Calculated properties

1. V5Ru2Pt3 (space group P21/m): r2SCAN meta-GGA volume per atom 13.9 Å3/atom
2. β-W(100)/Nb3Au(100) junction: r²SCAN+rVV10 separation work 6.57 J/m2, smallest cross-interface atomic separation 2.50 Å, contact potential across the interface 1.04 eV